Calculated properties

When the (10-10) surface of CrCo3 in P-6m2 is calculated with r2SCAN meta-GGA, the surface energy is 2.1 J/m2.
We ran r2SCAN meta-GGA on the Pt 4f level in TlPt₂Se₃ in No. 164 (reference: platinum, in space group 225) and found that its binding energy from the valence band top is 72.03 eV, its binding energy shift is 0.96 eV, its initial state part of the shift is -0.05 eV and its screening part of the shift is 1.02 eV.
We ran r2SCAN meta-GGA on K₄PoO₄ in No. 2 and found that its field gradient Vzz (Po) is -46.7 ×10²¹ V/m² and its field gradient's asymmetry (Po) is 0.02.
When Sn6SiO8 in F-43m is calculated with r2SCAN meta-GGA, the shear modulus is 21.8 GPa, the Young's modulus is 55.9 GPa, the Poisson ratio is 0.28, the density is 5.19 g/cm³, the hydrostatic bulk modulus is 42.4 GPa and the universal anisotropy index is 0.62.
When C3H3KO3 in P21/c is calculated with r2SCAN and r2SCAN+rVV10, the static dielectric constant is 4.
We ran r2SCAN+rVV10 on Cs₄Hg₃Cl₁₀ in No. 139 and found that its electron mass (in the ab plane) is 0.26 m_e and its electron mass (along c) is 2.3 m_e.
We ran r2SCAN+rVV10 on a LuIr₂(111) [Fd3̄m]/MgAu(111) [Pm3̄m] junction and found that its work of separation is 2.94 J/m², its shortest distance across is 2.62 Å and its contact potential is -0.363 eV.
When F on O's site in orthorhombic Y2TiO5 in Pnma (site 4c at 0.49 0.25 0.11, in the growth that favours it most) is calculated with r2SCAN with HSE06 band edges (remark: further charges may be stable), the formation energy with Fermi level in mid gap is -1.13 eV.
We ran r2SCAN+rVV10, at 300 K with vibrations on Sc₄Bi₃ in No. 220 and found that its volume at 300 K with vibrations by r2SCAN is 25.29 Å³ per atom.
When a ZnF₂(110) [P4₂/mnm]/ErNiSb(110) [F4̄3m] junction is calculated with r2SCAN+rVV10, the work of separation is 1.18 J/m², the shortest distance across is 2.20 Å and the interface dipole is 1.36 eV.
When ScIrPtAl in No. 216 is calculated with r2SCAN meta-GGA, the electrons per atom (filled shells, Sc 3d) is 1.9, the band centre from the Fermi level (filled shells, Sc 3d) is -3.50 eV, the electrons per atom (filled shells, Ir 5d) is 8.1, the band centre from the Fermi level (filled shells, Ir 5d) is -3.17 eV, the electrons per atom (filled shells, Pt 5d) is 9.0 and the band centre from the Fermi level (filled shells, Pt 5d) is -4.25 eV.
We ran DFT (PBE) on full-Heusler Ni₂ZrSn and found that its formation energy is -0.5 eV/atom.